{"compound": "LaYb3S6", "space_group": "P21/m", "system": "(001) surface, ending in S over Yb", "method": "r2SCAN+rVV10", "work function φ [eV]": 5.58}
{"compound": "Ta4NiAl", "space_group": "P4/mcc, no. 124", "system": "(001) slab, non-spin-polarized", "method": "r²SCAN", "work function φ [eV]": 4.38}
{"compound": "PtSi", "space_group": "P4/nmm, no. 129", "system": "(001) slab, terminated by Pt over Si", "method": "r²SCAN", "work function φ [eV]": 4.21, "lab value": "PtSi (Pnma): work function 5.4 eV (approximate mid-value of reported values)"}
{"compound": "Sc5Se4S", "space_group": "I4/m, no. 87", "system": "(001) slab", "method": "GGA-PBEsol", "work function φ [eV]": 3.17}